When InAuS2 in P63/mmc, No. 194 (temperature: 300 K) is calculated with r2SCAN meta-GGA, the cutoff frequency for 50% of the phonon heat transport in 100 nm grains is 56 cm-1 and the cutoff frequency for 90% of the phonon heat transport in 100 nm grains is 141 cm-1.
We ran r2SCAN meta-GGA on AlPtLaGe in Cmcm, No. 63 and found that its stiffness coefficient c44 is 39.3 GPa, its stiffness coefficient c55 is 30.4 GPa and its stiffness coefficient c66 is 47.7 GPa.
We ran r2SCAN meta-GGA on ZnSi2P3 in Imm2 and found that its ⟨V_Bader⟩(Zn) is 14.1 Å³, its ⟨V_Bader⟩(Si) is 10.6 Å³ and its ⟨V_Bader⟩(P) is 25.6 Å³.
We ran r2SCAN+U on Ce2Te4O11 in C2/c and found that its effective mass m_n* for electrons 12° away from the c axis is 1.3 m_e, its effective mass of electrons along the crystallographic b axis is 3.7 m_e and its electron effective mass m* along a direction tilted 12° from the reciprocal axis a* is 5.2 m_e.
We ran r2SCAN meta-GGA on the (001) surface of Nb2CoSi2 in Immm (ending in Nb over CoSi2) and found that its mean in-plane tensile surface stress is -0.7 N/m.
When Cs2PdH6 in Fm-3m is calculated with WC, the calculated electronic band gap is 3.51 eV.
We ran r2SCAN meta-GGA on CoNi5As in P4/mmm and found that its ΔE_f is -0.05 eV/atom.
We ran r2SCAN+rVV10 on HfIn3I7 in Cm, No. 8 and found that its ΔE_f is -0.70 eV/atom.